Computed values

At the DFT-r2SCAN level, LaTiGe [I4/mmm] shows an average interband contribution to Im(ε) in the 800–2500 nm range of 21.

According to r2SCAN+rVV10, CsKMoSe4 [P21/m] has a 5p orbital population per Cs atom (occupied states) of 6.0, a Cs 5p-band center vs. VBM (occupied states) of -7.83 eV, a 3p orbital population per K atom (occupied states) of 6.0, a K 3p-band center vs. VBM (occupied states) of -13.28 eV, a 4d orbital population per Mo atom (occupied states) of 5.0 and a 4p orbital population per Se atom (occupied states) of 4.6.